First-principles data

Ti4Ta4SiGe3 (Amm2), +1.2% biaxial strain in the (100) plane by HSE03 => electronic density of states near the Fermi level (within about 0.4 eV) 0.475 states/eV per atom, total energy per atom referenced to zero strain 5.915 meV per atom, average in-plane stress (tensile positive) 4.590 GPa